r²SCAN gives Mg₂Rh₅AlB₂ (P4/mbm, No. 127) a net moment of 0.00 μB/formula unit.